Calculated properties

According to r2SCAN meta-GGA, Cu4 F12 K1 Li3 in C2/m has a total magnetic moment per formula unit of 0.00 μ_B.
According to r²SCAN+rVV10, Cl3 O3 Sc2 Tl1 in P-3m1 has a magnetic moment per formula unit of 0.00 μB.
According to r2SCAN meta-GGA, Cs3CuF5 in P4/mbm has a magnetic moment of 1.00 μB per formula unit.
At the r²SCAN+rVV10 level, Bi1 K1 Mg1 in P4/nmm shows a total spin moment of 0.00 μB per formula unit.
At the r2SCAN meta-GGA level, CaPt2Au3 in P6/mmm shows a total magnetic moment of 0.00 μB per formula unit.
According to DFT (PBEsol), Bi1 F1 S1 in P4/nmm has a magnetic moment per formula unit of 0.00 μB.
At the r²SCAN+rVV10 level, Co2 Ga1 Y3 in P4/mmm (remark: doubtful; other calculations of this phase find no net moment) shows a total spin moment per formula unit of 1.45 μB.
According to DFT (PBE), Fe3 O12 Pb1 Sr4 in Im-3 has a net magnetic moment of 11.93 μB per formula unit.
At the r2SCAN meta-GGA level, Sc5As2Se2 in Cmce shows a magnetic moment of 0.00 μB per formula unit.
At the r2SCAN meta-GGA level, Co1 Cu10 Ni1 in C2/m (remark: another spin order may be lower) shows a total magnetic moment of 1.94 μB/formula unit.
At the r2SCAN meta-GGA level, D03 Fe3Ge shows a total spin moment of 7.18 μB/formula unit.
According to r2SCAN meta-GGA, Co1 Ga1 Ir2 in Fm-3m has a magnetic moment of 2.63 μB/formula unit.
According to DFT (PBEsol), Co1 Cs2 F6 in Fm-3m has a magnetic moment of 1.00 μB/formula unit.
According to DFT (PBE), Au1 Cu2 Ti1 in P4/mmm has a net magnetic moment of 0.50 μB per formula unit.
At the r²SCAN+U level, Cl2 Mn1 O1 Rb1 in I4/mcm shows a magnetic moment per formula unit of 0.00 μB.
According to M06-SX, CaMn2O5 in Pmmn has a magnetic moment per formula unit of 0.00 μB.